Computed values

formula; space group; theory; remark; result
ZrLa₂CaO₆; R3̄, no. 148; MACE-MPA-0 (machine-learned potential); -; unit-cell volume (hexagonal axes, 30 atoms) 463.4 Å³
Ca2AuCu4As3; P-4m2; r2SCAN; -; "conventional cell volume 176.5 Å³; number of atoms in the cell 10"
barium hexafluorostannate (BaSnF₆); R3̄m, no. 166; r2SCAN; -; "unit cell volume (hexagonal axes) 362.2 Å³; number of atoms in the cell 24"
antifluorite Mg2Ge; Fm-3m; PET-OMat-S (machine-learned potential); -; "cell volume V 263.5 Å³; number of atoms in the cell 12; volume per atom 21.96 Å³"
A15 trivanadium silicide; Pm3̄n, no. 223; rVV10; -; "unit cell volume 104.9 Å³; number of formula units Z 2"
Cu3BiP2Cl2; Fmm2; PBE; -; "cell volume V 669.8 Å³; number of formula units Z 4"
Ti₂U; Fd3̄m, no. 227; SevenNet-l3i5 (machine-learned potential); -; "cell volume V 482.3 Å³; number of formula units Z 8; volume per atom 20.10 Å³"
Y₅GaN₆; P6̄m2, no. 187; PBEsol; -; "unit-cell volume 191.6 Å³; number of formula units Z 1"
lithium zinc orthogermanate (Li₂ZnGeO₄); I4̄2m, no. 121; HSE06; -; "unit-cell volume 172.0 Å³; number of formula units Z 2"
SrCu4Al2; I4/mcm; r2SCAN; -; unit cell volume (Z = 4) 456.1 Å³
NiTa₃Si₄; Pm, no. 6; PET-OMAD-S (machine-learned potential); -; "unit cell volume 114.5 Å³; number of atoms in the cell 8"
Ga₇Sb₅As₂; R3m, no. 160; PBEsol; -; "volume of the unit cell (hexagonal axes) 1128 Å³; number of formula units Z 3"
lanthanum fluoroselenide (LaSeF); R3̄m, no. 166; SevenNet-0 (machine-learned potential); -; "volume of the unit cell (hexagonal axes) 454.0 Å³; number of atoms in the cell 18; volume per atom 25.22 Å³"
Co₃FeY₂Si₄; C222, no. 21; r2SCAN; -; "unit cell volume (20 atoms) 290.0 Å³; volume per atom 14.50 Å³"
Pt₅Mg₂AsP; P4mm, no. 99; LAK; -; unit cell volume (9 atoms) 150.1 Å³
lorándite TlAsS₂; -; r2SCAN+rVV10; -; unit-cell volume (Z = 8) 824.3 Å³
orthorhombic TiTb₂O₅; -; r2SCAN; -; conventional cell volume (32 atoms) 433.6 Å³
D03 WTa₃; -; r2SCAN; -; unit cell volume (Z = 4) 277.9 Å³
SnHgBa; P6₃mc, no. 186; r2SCAN+rVV10; -; unit cell volume (Z = 2) 199.9 Å³
WTiGe2; P-6m2; LDA; -; "unit cell volume (4 atoms) 60.80 Å³; volume per atom 15.20 Å³"
CuAl; R3̄m, no. 166; EAM (force field); doubtful: it relaxed to a cell whose proportions differ from the given one's by over 8%; cell volume (hexagonal axes, 6 atoms) 86.50 Å³
Al₃NiTi₂; R3̄m, no. 166; PBEsol; -; "unit cell volume (hexagonal axes) 262.0 Å³; number of formula units Z 3"
FrP₁₅; P1̄, no. 2; r2SCAN+rVV10; -; "conventional cell volume (Z = 2) 808.0 Å³; volume per atom 25.25 Å³"
Ba2PdO2Cl2; I4/mmm; r2SCAN+rVV10; -; cell volume (14 atoms) 284.9 Å³
MoAl6; Cmcm; r2SCAN; -; "cell volume 464.0 Å³; number of formula units Z 4; volume per atom 16.57 Å³"
Ta₃Ge; Pnma, no. 62; r2SCAN; -; conventional cell volume (16 atoms) 277.0 Å³
RuTaTi₄; C2/m, no. 12; r2SCAN; -; unit-cell volume (12 atoms) 195.6 Å³
RhCo5; P-62m; r2SCAN; -; "cell volume V (6 atoms) 67.90 Å³; volume per atom 11.32 Å³"
Al₃CoPt₂; P4/mmm, no. 123; optB88-vdW; -; "volume of the conventional unit cell 83.13 Å³; number of formula units Z 1"
SnCa₂SiTe₆; C2/m, no. 12; r2SCAN; -; "volume of the unit cell 1452 Å³; number of formula units Z 4"
SnSi2; I4/mmm; PBEsol; -; "unit cell volume (Z = 2) 113.2 Å³; volume per atom 18.88 Å³"
RbCuPdSe5; P21/m; r2SCAN; -; "volume of the conventional unit cell 414.9 Å³; number of atoms in the cell 16"